Simulation summary

* Y6Si2C (P21/c): DFT (r2SCAN) heat of formation -0.6 eV atom⁻¹